Simulation summary

CePd2Al2 intermetallic in P4/nmm, No. 129 was studied in r²SCAN, where its E_coh per atom equals 4.73 eV atom⁻¹, its electronic density of states at the Fermi level N(E_F) equals 0.73 per eV per atom, its band-structure Sommerfeld coefficient γ_band equals 8.60 mJ/(mol K²) and its density equals 7.01 g/cm3.
Within r²SCAN, ordered In0.75Ga0.25 in Cmcm, No. 63 is found to have an E_coh per atom of 2.46 eV atom⁻¹, an electronic density of states at the Fermi level N(E_F) of 0.44 per eV per atom, a band-structure Sommerfeld coefficient γ_band of 1.05 mJ/(mol K²) and a density of 7.09 g/cm3.
Hf2MnIr intermetallic in Fm-3m, No. 225 was studied in r²SCAN, where its E_coh per atom equals 6.38 eV atom⁻¹, its electronic density of states at the Fermi level N(E_F) equals 0.14 per eV per atom, its band-structure Sommerfeld coefficient γ_band equals 1.32 mJ/(mol K²), its density equals 15.22 g/cm3 and its formation energy per atom including spin-orbit coupling equals -0.629 eV atom⁻¹.
Within r²SCAN, Ba3Ca2 in Cmcm is found to have an E_coh per atom of 2.08 eV atom⁻¹, an electronic density of states at the Fermi level N(E_F) of 0.53 per eV per atom, a band-structure Sommerfeld coefficient γ_band of 6.25 mJ/(mol K²) and a density of 2.90 g/cm3.